HSE run on gallium nitride, vacancy–Cd defect pair (VGa–CdGa) (remark: Cd_Ga–v_Ga(+1) can rearrange into a lower defect; the host may rearrange around Cd_Ga–v_Ga(+1); Cd_Ga–v_Ga can rearrange into a lower defect) finished: total magnetization for charge state q = +1 = 1 Bohr magnetons
HSE run on gallium phosphide, substitutional Be impurity at the Ga site (BeGa) finished: total magnetization for charge state q = -1 = 0 Bohr magnetons
HSE run on diamond cubic Si (Fd-3m), interstitial Si finished: total magnetization for charge state q = +2 = 0 Bohr magnetons, total magnetization for charge state q = 0 = 0 Bohr magnetons, total magnetization for charge state q = -1 = 1 Bohr magnetons
HSE run on monoclinic ZrO2 (P21/c), Sc on Zr's site next to a vacancy of O finished: total magnetization for charge state q = +2 = 1 Bohr magnetons, total magnetization for charge state q = +1 = 0 Bohr magnetons, total magnetization for charge state q = 0 = 1 Bohr magnetons, total magnetization for charge state q = -1 = 0 Bohr magnetons